crystal & symmetry & case & functional & average κL (r2SCAN, 600 K) [W/(m·K)] & κ_lat along the lowest-conductivity axis (T = 600 K, BTE, r²SCAN) [W/(m·K)] & κL anisotropy (max/min) at 600 K from the r²SCAN phonon BTE & mean relative phonon linewidth at 600 K (BTE, r2SCAN) [%] & Wigner coherence term as a fraction of the total lattice thermal conductivity at 600 K (r2SCAN, Boltzmann transport) [%] \\
\hline
VAlO₄ & P-1, triclinic & temperature: 600 & Boltzmann equation in r2SCAN & 4.1 & 3.61 & 1.24 & 3.1 & 25 \\